DFT (r2SCAN) predicts that hexagonal Ti4GaSiN2 in P-6m2 has a bulk modulus of 181 GPa. DFT-PBEsol gives orthorhombic PdIn in Pnma a lowest zone-centre optic mode frequency (negative when imaginary) of 63.55 cm^-1. DFT (r2SCAN) gives the (102) surface of SrLaAlGeO6 in P42/mmc (remark: may be polar) a surface energy γ of 2.3 J/m2. DFT (r2SCAN) predicts that orthorhombic Y6Rh2Ga in Immm has an ε2^inter(0.5 eV) of 55, an ε2^inter(0.75 eV) of 42, an ε2^inter(1 eV) of 36, an ε2^inter(1.25 eV) of 30, an ε2^inter(1.5 eV) of 27 and an ε2^inter(2 eV) of 19.